Simulation summary

[r2SCAN meta-GGA] Co₃FeGe [R3̄m, rhombohedral]: net magnetic moment μ = 1.45 Bohr magnetons per atom
[r2SCAN+rVV10] 2H-vanadium ditelluride [P6₃/mmc, hexagonal]: net magnetic moment μ = 0.00 Bohr magnetons per atom
[revPBE] sphalerite-type copper(I) fluoride: net magnetic moment μ = 0.00 Bohr magnetons per atom
[r2SCAN meta-GGA] SrAg2SiS4 [I222]: net magnetic moment μ = 0.00 Bohr magnetons per atom